Simulation summary

r2SCAN+rVV10 gives a film of Pm-3m K3OI(100) on Fm-3m LiCl(100) a work of separation W_sep of 0.714 J m-2, a minimum interfacial distance of 1.90 Å and an interface dipole (ID) of -3.17 eV.
r2SCAN+rVV10 gives Ag3SnSe2S2 (C2) a R(450 nm) of 17 %, a R(550 nm) of 21 %, a R(633 nm) of 20 % and a R(650 nm) of 18 %.
r2SCAN predicts that NaLa2SbO6 (R-3) has a computed lowest direct energy gap with spin–orbit effects of 5.10 eV.
r2SCAN+U+rVV10 gives SrNi2Te3O8Cl2 (P21/c) an electron effective mass m* (in-plane) of 8.1 m0, a me* (DOS) of 4.8 m0, an effective DOS Nc (T = 300 K) of 2.6e+20 cm^-3, an E(next same-spin CB) − E(lowest CB) of 0.00 eV, an effective mass of a hole (m*h) of 5.7 m0 and a mh* (∥ layers) of 5.7 m0.
r2SCAN predicts that YScIr (Pnma) has a volume per atom of 22.0 Å^3/atom.
HSEsol gives Tl24CaHg7Br40 (I-4m2) a computed band-gap energy (incl. SOC) of 2.47 eV, a density of 6.92 g/cm³ and an energy above the lowest-energy combination of other phases of 29 meV per atom.
r2SCAN gives TbPtP (P-6m2) an absorption cross section per unit volume of a small sphere in water from 400 to 700 nm of 17 μm²/μm³ and an absorption cross section per unit volume of a small sphere in water from 700 to 1350 nm of 7.9 μm²/μm³.
rVV10 gives Ba2GeTe3 (P-3m1) (remark: doubtful: it includes the strain energy of another functional's geometry) a formation enthalpy of -1.16 eV/atom.